- Na2CaOF2 (P4/mmm), -0.5% uniaxial strain along [001]: DFT-PBE unit cell dimension a 4.716 angstrom, unit cell dimension c 4.572 angstrom, ρ 2.288 g/cm³, mean nearest-neighbor separation 2.286 angstrom, minimum distance from Ca to its nearest neighbors 2.286 angstrom, maximum distance from Ca to its first-shell neighbors 2.358 angstrom
- zinc-blende BP (F-43m): DFT-PBEsol unit cell dimension a 4.518 angstrom, ρ 3.010 g/cm³, mean nearest-neighbor separation 1.956 angstrom, minimum distance from B to its nearest neighbors 1.956 angstrom, maximum distance from B to its first-shell neighbors 1.956 angstrom; vs measured: a = 4.538 Å (zincblende, 298 K), density = 2.97 g/cm³ (cubic, theoretical density)
- W₂NbZrN₄ (Pmm2), (001) plane strained biaxially by -1.5%: DFT (r2SCAN) unit cell dimension a 2.909 angstrom, b lattice parameter 5.573 angstrom, unit cell dimension c 5.167 angstrom, ρ 12.05 g/cm³, mean nearest-neighbor separation 2.165 angstrom, minimum distance from N to its nearest neighbors 2.124 angstrom
- Hf2VTiSi4 (Pm), Mo substituting for V, 1 in 4: DFT-PBEsol unit cell dimension a 5.053 angstrom, b lattice parameter 3.690 angstrom, unit cell dimension c 6.579 angstrom, average distance from the impurity site to the 7 nearest atoms 2.647 angstrom, volume change per atom 0.244 %